Within derived from AMSET without the carriers' screening of phonons (r2SCAN's bands fitted to HSE06's, with spin-orbit coupling), and from the phonons' Boltzmann equation (r2SCAN+rVV10), SnGeO3 [R-3] is found to have a peak figure of merit with holes at 900 K for the lattice scaled from 300 K of 0.0351.